| crystal | symmetry | theory | volume of the MLFF-optimized structure without DFT optimization [Å³ per atom] | MLIP formation energy (MLIP-relaxed structure, no DFT relaxation) [eV atom⁻¹] | ML-potential decomposition energy (negative if stable, structure relaxed by the potential and not by DFT) [meV atom⁻¹] |
|---|---|---|---|---|---|
| TiMg2O3 | P-6m2 | a learned potential, on a structure that the potential relaxed and DFT didn't | 9.27 | -2.915 | 87 |